DFT results

| Compound | Space group | Functional | Remark | Result |
|---|---|---|---|---|
| ZrSnO4 | I-4m2 | r2SCAN meta-GGA | signs depend on the cell's orientation | piezoelectric strain coefficient (d15) -0.4 pC/N; piezoelectric strain coefficient (d31) -1.3 pC/N |
| monoclinic Bi4Te4SeS | P2/m | r²SCAN+D3(BJ) | - | bulk modulus 29 GPa |